DFT results

| Formula | Symmetry | Theory | Remark | Net magnetic moment [μB/formula unit] |
|---|---|---|---|---|
| U2Si | I4/mcm | r²SCAN | - | 0.00 |
| PdY3 | Cmcm | r²SCAN | - | 0.00 |
| TlOF | C2/c | r²SCAN | - | 0.00 |
| Fe16Mg6P7 | Fm-3m | GGA-PBE | another spin order may be lower | 6.81 |
| Co5PdGe3 | Amm2 | GGA-PBEsol | another spin order may be lower | 4.24 |
| NiZrB2O6 | R-3 | r²SCAN | - | 0.00 |
| NpRu2Si2 | I4/mmm | LDA (VWN) | other calculations of this phase find no net moment | 3.43 |
| AlLa3S6 | Cmc21 | HSE06 | - | 0.00 |
| Ni4ScSi | Cmmm | r²SCAN | - | 0.00 |
| Tm2CdS4 | Fd-3m | LDA | other calculations of this phase find no net moment | 3.77 |
| BeMnF6 | P21/m | r²SCAN | - | 0.00 |
| TiW | P4/mmm | GGA-PBEsol | doubtful | 0.14 |